Simulation summary

crystal & symmetry & case & theory & result \\
\hline
tetragonal Au1 Ga2 Sc5 & No. 140 & - & DFT-r2SCAN & E_above_hull 49 meV/atom; cohesive energy (E_coh) 4.28 eV per atom; Fermi-level density of states 0.82 per eV per atom; γ_bare 15.36 mJ/(mol K²); ρ_calc 5.58 g/cm³; heat of formation with spin-orbit effects included -0.637 eV per atom \\
Fe2GaB2 & Cmmm & - & PBEsol+DMFT & γel 28.670 mJ/(mol K²) \\
B2 FeV & - & -3% (001) biaxial strain, out-of-plane dimension fixed & PBEsol+DMFT & γel 23.28 mJ/(mol K²) \\
tetragonal Ru4 Ta5 V1 & No. 123 & - & DFT-r2SCAN & E_above_hull 56 meV/atom; cohesive energy (E_coh) 7.32 eV per atom; Fermi-level density of states 0.55 per eV per atom; γ_bare 12.9 mJ/(mol K²); ρ_calc 14.38 g/cm³; heat of formation with spin-orbit effects included -0.361 eV per atom \\
tetragonal Ag3 F8 K2 & No. 123 & - & DFT-r2SCAN & E_above_hull 25 meV/atom; cohesive energy (E_coh) 3.19 eV per atom; Fermi-level density of states 0.25 per eV per atom; γ_bare 7.7 mJ/(mol K²); ρ_calc 4.42 g/cm³ \\
orthorhombic Ca1 In2 Ni1 & No. 63 & - & DFT-r2SCAN & E_above_hull 2 meV/atom; cohesive energy (E_coh) 3.33 eV per atom; Fermi-level density of states 0.46 per eV per atom; γ_bare 4.32 mJ/(mol K²); ρ_calc 6.40 g/cm³ \\
La3Cu2AgIn3 & P-62m & - & DFT-r2SCAN & E_above_hull 22 meV/atom; cohesive energy (E_coh) 3.76 eV per atom; Fermi-level density of states 0.62 per eV per atom; γ_bare 13.23 mJ/(mol K²); ρ_calc 7.55 g/cm³ \\
monoclinic Ag1 P1 S3 & No. 12 & - & DFT-r2SCAN & constant-volume heat capacity at 50 K 39.0 J/(mol K); constant-volume heat capacity at 100 K 66.5 J/(mol K); constant-volume heat capacity at 200 K 95.0 J/(mol K); constant-volume heat capacity at 298 K 108.0 J/(mol K); constant-volume heat capacity at 600 K 120.0 J/(mol K); constant-volume heat capacity at 1000 K 123.0 J/(mol K) \\